LDA run on MnAlSn intermetallic (space group P4/nmm), udud magnetic order (remark: doubtful) finished: energy relative to the ferromagnetically initialized state = 147.4 meV per Mn atom